Computed values

With r2SCAN+rVV10, we obtain for SrSc4Pt5 (R-3m) an atomic volume of 19.7 Å^3/atom. Calculations on orthorhombic ScNbCo2Bi2 (Pmn21, #31) with DFT (r2SCAN) yield an atomic volume of 19.0 Å^3/atom. With DFT-PBEsol, we obtain for cubic NiIr3 (Pm-3m, #221) an atomic volume of 13.3 Å^3/atom. Calculations on trigonal Pb2SCl2 (P-3m1, #164) with r2SCAN+rVV10 yield an atomic volume of 28.6 Å^3/atom.